Simulation summary

With AM05, we obtain for cubic Li2Se (space group Pn-3m) a cell volume V (Z = 2) of 173.2 Å³ and a volume per atom of 28.87 Å³.

Calculations on cubic perovskite PbSnO3 (space group Pm-3m) with DFT-PBEsol yield a unit cell volume (5 atoms) of 67.28 Å³.

Calculations on monoclinic Y2Cr2C3 (space group C2/m) with DFT (r2SCAN) yield a unit-cell volume (14 atoms) of 191.4 Å³.

With vdW-DF3-opt2, we obtain for CsCl-type SrTe (space group Pm-3m) a cell volume (2 atoms) of 65.90 Å³.

Calculations on rhombohedral Sr2NCl (space group R-3m) with DFT-PBEsol yield a cell volume V (hexagonal axes) of 269.4 Å³, a number of formula units Z of 3 and a volume per atom of 22.45 Å³.

With hybrid DFT (HSE06), we obtain for monoclinic CdGaSbTe (space group Cm) a unit cell volume of 255.4 Å³, a number of formula units Z of 2 and a volume per atom of 31.92 Å³.

With DFT-PBEsol, we obtain for orthorhombic YCo2GaC (space group Cmcm) a volume of the conventional unit cell of 266.8 Å³, a number of atoms in the cell of 20 and a volume per atom of 13.34 Å³.

Calculations on orthorhombic PdAg2O (space group Cmcm) with DFT-PBEsol yield a unit cell volume (16 atoms) of 229.1 Å³ and a volume per atom of 14.32 Å³.

With r2SCAN+rVV10, we obtain for Pa2Se2S (space group R-3m) a unit cell volume (hexagonal axes) of 384.4 Å³, a number of atoms in the cell of 15 and a volume per atom of 25.63 Å³.

With hybrid DFT (HSE06), we obtain for cubic AgBGe4N4 (space group P-43m) a volume of the unit cell (Z = 1) of 310.0 Å³.

With DFT (r2SCAN), we obtain for orthorhombic GaAlB2P4 (space group Amm2) a unit cell volume of 252.5 Å³ and a number of formula units Z of 2.

Calculations on tetragonal Ta2W3Mo2As2 (space group I4/mmm) with r2SCAN+rVV10 yield a cell volume V (Z = 2) of 294.1 Å³.

Calculations on MgZnO2 (space group P4/mmm) with DFT-PBE yield a volume of the unit cell of 39.61 Å³, a number of atoms in the cell of 4 and a volume per atom of 9.902 Å³.

With DFT-PBEsol, we obtain for monoclinic Y2GaAlP4 (space group Cm) a volume of the conventional unit cell of 402.4 Å³ and a number of formula units Z of 2.

Calculations on orthorhombic CoAg6Cu5 (space group Immm) with PET-OMat-S (machine-learned potential) yield a cell volume (Z = 2) of 354.8 Å³ and a volume per atom of 14.78 Å³.

Calculations on orthorhombic Cu2MgSiS2Te2 (space group Fmm2) with MACE-MPA-0 (machine-learned potential) yield a cell volume (32 atoms) of 749.0 Å³ and a volume per atom of 23.41 Å³.

With DFT-PBEsol, we obtain for rocksalt GeSe a cell volume of 178.8 Å³ and a number of atoms in the cell of 8.

Calculations on monoclinic C5H5ClIN (space group P2_1/m) with MACE-MPA-0+D3(BJ) (machine-learned potential) (remark: doubtful: it relaxed to a cell whose proportions differ from the given one's by over 8%) yield a volume of the conventional unit cell of 380.5 Å³ and a number of atoms in the cell of 26.

Calculations on trigonal Y3RuCu2 (space group P-3m1) with DFT (r2SCAN) yield a unit cell volume (Z = 1) of 121.9 Å³.

With DFT-PBEsol, we obtain for tetragonal Hf4FeIr3 (space group I4/mmm) a volume of the conventional unit cell of 267.7 Å³, a number of formula units Z of 2 and a volume per atom of 16.73 Å³.

Calculations on orthorhombic Ti2ZnAl3 (space group Cmmm) with DFT (LDA) yield a volume of the unit cell (Z = 2) of 177.8 Å³.

With DFT (r2SCAN), we obtain for rhombohedral PtTi3Te6 (space group R-3) a unit cell volume (hexagonal axes) of 753.0 Å³ and a number of formula units Z of 3.

With PET-OMat-S (machine-learned potential), we obtain for CsCl-type AgCd a unit cell volume (2 atoms) of 39.04 Å³.

Calculations on monoclinic Rb2NaInI2Cl2 (space group P2/m) with r2SCAN+SOC yield a volume of the conventional unit cell of 310.3 Å³, a number of atoms in the cell of 8 and a volume per atom of 38.78 Å³.

Calculations on monoclinic PtPdTe4 (space group P2_1/c) with DFT-PBEsol yield a volume of the unit cell (Z = 2) of 285.4 Å³.

With DFT (r2SCAN), we obtain for tetragonal Ti5TaRh4 (space group P4/mmm) a cell volume V of 152.4 Å³ and a number of formula units Z of 1.

Calculations on melilite-type Y2Be2SiO7 with DFT (r2SCAN) yield a cell volume V (Z = 2) of 252.2 Å³.

Calculations on monoclinic Al7P2As3Sb2 (space group Cm) with PET-MAD-S 1.6 (machine-learned potential) yield a unit-cell volume (Z = 2) of 670.1 Å³ and a volume per atom of 23.93 Å³.

With MS-PBEl, we obtain for hexagonal TiIrAl (space group P-62m) a cell volume (9 atoms) of 135.8 Å³.

With DFT (r2SCAN), we obtain for triclinic Sr2Ru3O10 (space group P-1) a unit cell volume (Z = 1) of 199.0 Å³.

With DFT (r2SCAN), we obtain for trigonal In2Au2Sn (space group P-3m1) a cell volume (5 atoms) of 118.9 Å³.

With MACE-MPA-0 (machine-learned potential), we obtain for monoclinic Sr2GaBiO6 (space group C2/m) a unit-cell volume of 273.1 Å³ and a number of atoms in the cell of 20.